compound & space group & case & functional & remark & result \\
\hline
monoclinic C3Mo2ScTi & Cm & - & r2SCAN & - & stiffness matrix element C46 5.3 GPa \\
orthorhombic AuSc2Si & Amm2 & - & r2SCAN & - & ε2^inter(0.5 eV) 33; ε2^inter(0.75 eV) 23; ε2^inter(1 eV) 29; ε2^inter(1.25 eV) 23; ε2^inter(1.5 eV) 27; ε2^inter(2 eV) 22 \\
monoclinic As2La4SeTe & P2/m & - & r²SCAN+rVV10 & - & stiffness matrix element C44 56.7 GPa; stiffness matrix element C55 56.9 GPa; stiffness matrix element C66 41.5 GPa; stiffness matrix element C15 -23.9 GPa; stiffness matrix element C25 23.5 GPa; stiffness matrix element C35 0.2 GPa \\
Ba2Si3O8 & P21 & interstitial H & r²SCAN with HSE06 band edges & - & (+/−) CTL above the VBM 4.19 eV; (+/−) CTL below the CBM 2.09 eV \\
MoWIr6Ge8 & R3 & at 8 GPa & BEEF-vdW & - & mean density of states in a window of roughly ±0.4 eV centred on EF 0.488 states/eV per atom \\
La2Rh4IrB4 & Fmmm & - & r2SCAN & - & minimum rhodium–boron bond distance d_min 2.13 Å; minimum iridium–boron bond distance d_min 2.19 Å; minimum lanthanum–boron bond distance d_min 3.05 Å \\
orthorhombic Pd2PtSn2 & Cmc21 & - & r2SCAN & - & Drude plasma frequency 4.82 eV; r.m.s. Fermi speed 6.84 ×10⁵ m/s; interconnect figure of merit ρλ 15.4 ×10⁻¹⁶ Ω m²; lowest free-carrier plasma energy 3.50 eV; largest principal plasma frequency 5.79 eV; resistivity scaling figure of merit ρλ for the best axis 11.5 ×10⁻¹⁶ Ω m² \\
monoclinic As2LuNaO7 & C2 & - & mBEEF & - & volume per atom 14.1 A^3/atom \\
β-(AlxGa1−x)2O3 (x = 0.25)–β-(AlxGa1−x)2O3 (x = 0.75) heterointerface on β-Al1.25Ga0.75O3(001) & - & - & a dielectric-dependent hybrid + SOC & this method failed a lab check: barrier for holes & VBO (β-Al0.5Ga1.5O3 − β-Al1.5Ga0.5O3) 0.253 eV \\
amorphous C80Si20 at 2.747 g/cm³ & - & - & r²SCAN+rVV10 & a learned potential made the glass & E 287 GPa; average number of nearest neighbors per atom 3.53; bond length averaged over all bonds 1.668 Å; energy of formation from the elements 0.550 eV per atom; mean normal stress (positive in compression) 4.0 GPa \\
Sr on AlGaN2(0001) & - & - & r2SCAN & - & interfacial energy γ 0.57 J m-2 \\
hexagonal NiSn & P63/mmc & uniaxial strain ∥ [0001]: -1.5% & WC & - & mean density of states in a window of roughly ±0.2 eV centred on EF 0.503 states/eV per atom; mean Fermi speed 7.251 10⁵ m/s \\
monoclinic La2O4Sn & P21/c & - & r²SCAN+rVV10 & - & E_f -3.11 eV per atom \\
ErAu–ZnO (10-10) interface & - & - & r²SCAN with HSE06 band edges & this method failed its lab check; 4f levels left out & n-type Schottky barrier -0.38 eV; p-type Schottky barrier 2.87 eV \\
orthorhombic CdO3Sn & Pnma & - & HSE06 & - & volume per atom 12.1 A^3/atom \\
rhombohedral AuRh2Y4 & R-3m & - & r2SCAN & - & E_f -0.76 eV per atom \\
tetragonal Ge2Ni2PdW & P4mm & - & optPBE-vdW & doubtful: it includes the strain energy of another functional's geometry & E_f -0.07 eV per atom \\
V2CP MAX phase & P63/mmc & - & HISS+SOC & - & mean density of states in a window of roughly ±0.2 eV centred on EF 0.267 states/eV per atom \\
trigonal Hg3S6Te2Zn5 & P3m1 & - & r²SCAN+rVV10+SOC & - & calculated energy band gap 0.00 eV \\
rhombohedral Al2NiRu4Ti & R-3m & - & OFR2 & doubtful: it includes the strain energy of another functional's geometry & E_f -0.51 eV per atom \\
trigonal Cd3Hg2S8Zn3 & P3m1 & pressurized to 3 GPa & r2SCAN & - & min. optical phonon freq. at Γ (imag. as negative) 12.52 cm^-1 \\
rhombohedral AcF6Ga & R-3m & pressurized to 8 GPa & r2SCAN & - & min. optical phonon freq. at Γ (imag. as negative) -99.95 cm^-1 \\
monoclinic BiCa2InO6 & P21/c & temp. 300 K & r2SCAN & - & κ_lat (a axis) 2.5 W m-1 K-1; b-axis lattice thermal conductivity 2.8 W m-1 K-1; κ_lat (c axis) 2.9 W m-1 K-1 \\
Na2LaReN4 & I-4 & - & r2SCAN & - & volume per atom 17.5 A^3/atom \\